DFT results

Compound; Space group; Functional; Mean distance from V to its 4 nearest neighbours [Å]; Mean distance from Nb to its 4 nearest neighbours [Å]
NbO7Sc2V; Cm; r²SCAN; 1.893; 1.873